With PBEsol, we obtain for tetragonal Ti5Mo4Al in P4/mmm a conventional cell volume (10 atoms) of 154.6 Å³.
With r2SCAN, we obtain for hexagonal HfCuGe in P63/mmc a conventional cell volume (6 atoms) of 95.18 Å³ and a volume per atom of 15.86 Å³.
With r2SCAN, we obtain for rhombohedral TlNiAsO4 in R-3 a conventional cell volume (hexagonal axes, Z = 6) of 647.6 Å³ and a volume per atom of 15.42 Å³.
Calculations on orthorhombic AgInSeTe in I212121 with PBEsol yield a conventional cell volume (Z = 4) of 480.8 Å³.
With PET-MAD-S 1.6 (machine-learned potential), we obtain for K2AgTaS4 in Fddd a conventional cell volume (Z = 8) of 1786 Å³.
With HSE06, we obtain for monoclinic Ag2In2TeSe3 in C2 a conventional cell volume of 475.0 Å³ and a number of formula units Z of 2.
Calculations on orthorhombic CoReO4 in Cmmm with r2SCAN+U yield a conventional cell volume (Z = 2) of 129.5 Å³ and a volume per atom of 10.79 Å³.
Calculations on hexagonal Na2AgAuSe2 in P-6m2 with PET-OMat-S (machine-learned potential) yield a conventional cell volume (6 atoms) of 142.0 Å³.